r²SCAN predicts that FeIn2Si (space group P63/mmc) (remark: doubtful: it relaxed to a cell whose proportions differ from the given one's by over 8%) has a unit cell volume of 157.4 Å³, a number of formula units Z of 2 and a volume per atom of 19.68 Å³.

rev-vdW-DF2 predicts that SiC (space group P6$_{3}$/mmc) has a unit cell volume (4 atoms) of 58.13 Å³.